Crystal; Space group; System; Functional; Remark; Result
Tm(SeO3)Cl(0 0 1); Pnma; outermost layer Cl, subsurface O, from the bulk band edges; r²SCAN; 4f levels left out; surface electron affinity 2.93 eV
CdH2P2O7; C2/c; -; r2SCAN shifted to the HSE06 gap; -; "onset of direct absorption at 1 per μm 6.94 eV; calculated onset above band gap 0.43 eV; onset of direct absorption at 10 per μm 8.12 eV; direct absorption at 589 nm 0.00 per μm; efficiency of an ideal solar cell 0.5 μm thick by direct absorption 0.0 %"
C3H9Cl3GaOP; Cc; -; r2SCAN+rVV10; -; "energy above hull 0.0 meV/atom; cohesive energy 3.90 eV/atom; density 1.86 g/cm³"
Rb2LiAlBi2; Ibam; -; HSE06 with spin–orbit coupling; -; "electron mass in the lightest direction 0.078 m_e; electron mass in the heaviest direction 0.11 m_e; electron density of states mass 0.084 m_e; effective density of conduction states at 300 K 6.1e+17 per cm³; hole mass 0.34 m_e; hole mass in the lightest direction 0.22 m_e"